Crystal; Space group; Method; Result
Sr2CdO2ClBr; I4mm; PBEsol+U; hole eff. mass (directional harmonic avg.) 0.608 mₑ
Hf5TaFe4; P4/mmm; DFT (r2SCAN); magnetic moment per atom 0.0 Bohr magnetons per atom